First-principles data

CaLa2Y6 in P-1 was studied in r²SCAN, where its mean Bader effective charge Q_B of Ca equals 1.07 e and its mean Bader effective charge Q_B of La equals -0.09 e. RbBiNb2O7 in Pmc21 was studied in r²SCAN, where its mean Bader effective charge Q_B of Rb equals 0.90 e, its mean Bader effective charge Q_B of Bi equals 1.99 e, its mean Bader effective charge Q_B of Nb equals 2.81 e and its mean Bader effective charge Q_B of O equals -1.22 e.